First-principles data

1. Nb₂MoW [Imm2]: r²SCAN+rVV10 unit cell volume 132.5 Å³, number of formula units Z 2
2. Ca2CdAs2 [Cm]: r²SCAN+rVV10 cell volume V (50 atoms) 1233 Å³
3. Eu2CuAu3Pb4 [C222]: PET-OMat-S (machine-learned potential) (remark: doubtful: it relaxed to a cell whose proportions differ from the given one's by over 8%) conventional cell volume (20 atoms) 551.9 Å³, volume per atom 27.60 Å³
4. Hf₂VPt [Fm3̄m]: DFT (r2SCAN) unit cell volume (16 atoms) 284.9 Å³
5. Au₃SbS₃ [R3c]: DFT (PBEsol) unit-cell volume (hexagonal axes) 891.9 Å³, number of atoms in the cell 42
6. Mo₃Rh₂Co [P6̄m2]: DFT (LDA) cell volume V (6 atoms) 81.28 Å³
7. Sn₂GeSi [C2/m]: DFT (PBEsol) unit cell volume 438.2 Å³, number of formula units Z 4
8. Sc₂Hf₁₄Ga₅C₁₀Br [P6̄m2]: DFT (r2SCAN) cell volume V 491.2 Å³, number of atoms in the cell 32
9. IrCo₂Pt [P4/nmm]: DFT (PBEsol) volume of the conventional unit cell (8 atoms) 100.6 Å³
10. NbW₅V₂ [I4/mmm]: DFT (PBEsol) volume of the unit cell (Z = 2) 242.8 Å³
11. FeCoPt2 [P4mm]: DFT (PBEsol) unit cell volume (Z = 1) 52.45 Å³, volume per atom 13.11 Å³
12. Mn₂Zr₂CSi₂ [I4/mmm]: SevenNet-l3i5 (machine-learned potential) unit-cell volume 200.1 Å³, number of formula units Z 2
13. Na₂TlPS₄ [I4̄2m]: DFT (LDA) unit cell volume 369.5 Å³, number of atoms in the cell 16
14. NiFeV4O12 [C2]: r²SCAN+U cell volume (36 atoms) 481.0 Å³
15. ZnSe: PBE+D3(BJ) unit cell volume 181.5 Å³, number of formula units Z 4
16. M'-YTaO4 [P2/c]: DFT (r2SCAN) unit cell volume 147.2 Å³, number of formula units Z 2
17. Ti [Im3̄m]: EAM (force field) unit cell volume (2 atoms) 35.67 Å³
18. GaTa [P6₃/mmc]: PET-OMAD-S (machine-learned potential) volume of the conventional unit cell 86.58 Å³, number of formula units Z 2, volume per atom 21.64 Å³
19. Pb₂ThO₄ [I4/mmm]: vdW-DF-cx volume of the conventional unit cell 245.1 Å³, number of atoms in the cell 14
20. FeSn₂SbO₈ [Cmmm]: r²SCAN+U volume of the conventional unit cell 278.6 Å³, number of formula units Z 2
21. TiNb₅N₃ [Cm]: hybrid DFT (HSE06) volume of the conventional unit cell (18 atoms) 234.2 Å³
22. GeSn₂ [I4̄m2]: GFN1-xTB (tight binding) conventional cell volume (Z = 4) 361.7 Å³, volume per atom 30.14 Å³
23. MgIn3 [Pm-3m]: DFT (PBE) cell volume 101.3 Å³, number of formula units Z 1
24. NbAs [P63/mmc]: DFT (r2SCAN) cell volume (Z = 2) 71.37 Å³